Task: estimate the r2SCAN result for Ni<sub>9</sub>CdIn<sub>2</sub> [P-3m1, trigonal].
Answer: net magnetic moment μ 0.27 Bohr magnetons per atom